- Ti3B2N2 [R-3m], isolated Cu impurity: DFT (r2SCAN) Cu solution enthalpy 2.11 eV, Cu solution enthalpy at saturation 2.11 eV, change in supercell volume due to one Cu atom 8.8 Å^3, change in heat of solution ΔH_sol on going from the elemental reference to saturation 0.00 eV
- TiTa2N2 [R-3m], dilute Cu solute: DFT (r2SCAN) Cu solution enthalpy 1.46 eV, Cu solution enthalpy at saturation 1.46 eV, change in supercell volume due to one Cu atom -2.2 Å^3, change in heat of solution ΔH_sol on going from the elemental reference to saturation 0.00 eV
- Ta2W4Mo3 [P4/nmm], dilute Cu solute: DFT (r2SCAN) Cu solution enthalpy 1.86 eV, Cu solution enthalpy at saturation 1.86 eV, change in supercell volume due to one Cu atom -2.2 Å^3, change in heat of solution ΔH_sol on going from the elemental reference to saturation 0.00 eV